Simulation summary

rock-salt TmSb | r²SCAN+rVV10 | interband contribution to ε2 at 0.5 eV 4.8 | interband contribution to ε2 at 0.75 eV 0.72 | interband contribution to ε2 at 1 eV 4.8 | interband contribution to ε2 at 1.25 eV 15 | interband contribution to ε2 at 1.5 eV 14 | interband contribution to ε2 at 2 eV 12
rhombohedral Sc2MgPt4Zn (R-3m) | r2SCAN meta-GGA | zinc electric field gradient (EFG) asymmetry parameter 0.00 | magnitude of the Zn quadrupole coupling constant 0.715 MHz | maximum zinc nuclear quadrupole resonance (NQR) frequency 0.215 MHz
orthorhombic YCo (Cmcm), in the YGe lattice | HSE06 hybrid DFT (remark: doubtful; without LO-TO splitting) | highest-frequency Γ mode without LO–TO splitting 271 cm^-1
aragonite-type SrCO3, Na incorporated on the Sr sublattice | r²SCAN with HSE06 band edges (remark: further charges may be stable) | FWHM at 300 K of the luminescence from electron capture by a centre of charge 0 0.70 eV
α-Co2Si, dilute limit of Pd doping | r2SCAN meta-GGA (remark: it replaces Co; with a chemical potential of 0.0 eV for the replaced atom) | dissolution energy from the elemental solute 0.14 eV
tetragonal ZrRu2O6 (P42/mnm) | r2SCAN meta-GGA | computed energy gap 0.31 eV
rhombohedral K2VTe3O12 (R-3m) | r2SCAN meta-GGA | average spin moment ms per V site including the moments it induces 1 μ_B
W3Cu2 (I4/mmm) | rVV10 | average volume per atom 14.9 A^3/atom
monoclinic Ca3Nb2O8 (C2/m) | PET-OMat-S+D3(BJ) (machine-learned potential) (remark: without LO-TO splitting) | highest-frequency Γ mode without LO–TO splitting 871 cm^-1
orthorhombic Rb2O2 (Immm), mobile electrons | HSE06 + SOC | peak τ-scaled power factor σS²/τ at 300 K 7.3 ×10¹⁰ W/(m K² s) | peak τ-scaled power factor σS²/τ at 600 K 18 ×10¹⁰ W/(m K² s) | peak τ-scaled power factor σS²/τ at 900 K 29 ×10¹⁰ W/(m K² s)
orthorhombic NbCo (Cmcm) | r2SCAN meta-GGA | 4d-projected local density of states at the Fermi level per eV per niobium atom 0.46 | 3d-projected local density of states at the Fermi level per eV per cobalt atom 0.28
TaRhGa2 (P4/mmm) | r2SCAN meta-GGA | 5d orbital population per Ta atom (occupied states) 4.1 | occupied Ta 5d band center relative to the Fermi level -2.64 eV | 4d orbital population per Rh atom (occupied states) 8.4 | occupied Rh 4d band center relative to the Fermi level -3.04 eV | 4s orbital population per Ga atom (occupied states) 1.0 | occupied Ga 4s band center relative to the Fermi level -7.87 eV